[HISS] Sc2Zn2O5 [P-3m1], (10-10) facet, 11.0 Å film: calculated band gap E_g = 4.44 eV
[HSEsol] NbFeNi2 [I4/mmm], (100) facet, 3.6 Å film: calculated band gap E_g = 0.00 eV
[hybrid DFT (HSE06)] CaAuBr4 [P21/c]: calculated band gap E_g = 1.28 eV
[hybrid DFT (HSE06)] Cs2CoVS4 [Fddd]: calculated band gap E_g = 1.65 eV
[hybrid DFT (HSE06)] MgNiP2O7 [P-1]: calculated band gap E_g = 5.12 eV
[hybrid DFT (HSE06)] CsBaMnO4 [Pnma]: calculated band gap E_g = 3.46 eV
[GW (G0W0@HSE06)] SbTeSe [C2/m]: calculated band gap E_g = 0.38 eV
[hybrid DFT (HSE06)] Ti3Mo3IrCu [R3]: calculated band gap E_g = 0.00 eV
[hybrid DFT (HSE06)] CdTe [Pbca], (010) facet, 9.2 Å film: calculated band gap E_g = 2.41 eV; vs measured: bulk CdTe (zinc blende, F-43m): band gap = 1.5 eV
[hybrid DFT (HSE06)] Sc5Bi [Cmmm]: calculated band gap E_g = 0.00 eV
[r2SCANh] La2ZrS5 [Pnma]: calculated band gap E_g = 1.96 eV
[DFT (r2SCAN)] HfRhSi [Pnma]: calculated band gap E_g = 0.00 eV